Calculated properties

| crystal | space group | functional | S11 + S12 at 0 K [1/TPa] | elastic compliance S13 at 0 K [1/TPa] | elastic compliance S33 at 0 K [1/TPa] |
|---|---|---|---|---|---|
| r-boron monosulfide | R-3m | r2SCAN+rVV10 | 2.90 | -0.57 | 28.5 |